{"compound": "SrCdSn2P4", "space_group": "#82", "method": "MN15-L", "CBM effective mass [m0]": 0.13}
{"compound": "Hf3S4Se2", "space_group": "#157", "method": "r2SCAN+rVV10", "CBM effective mass [m0]": 0.57}
{"compound": "C10H8Cl2N8Zn", "space_group": "#9", "method": "r2SCAN+rVV10", "CBM effective mass [m0]": 9.50}
{"compound": "RbK2US4", "space_group": "P2/m", "method": "r2SCAN+rVV10", "CBM effective mass [m0]": 21.00}